Calculated properties

We ran r2SCAN on BaZn5 (P6/mmm) and found that its phonon-limited resistivity at 300 K along the best direction in r2SCAN is 19.86 μΩ cm, its ratio of the highest to the lowest resistivity by direction in r2SCAN is 1.71, its phonon-limited resistivity at 77 K by Ziman's formula in r2SCAN is 5.70 μΩ cm, its rise of the phonon-limited resistivity with temperature at 300 K in r2SCAN is 0.344 % per K, its Drude lifetime of the electrons at 300 K in r2SCAN is 6.0 fs and its plasma energy in r2SCAN is 5.44 eV.